Formula & Space group & Theory & net magnetization [μB/atom] \\
\hline
RuTi3 & Fm-3m, No. 225 & WC & 0.51 \\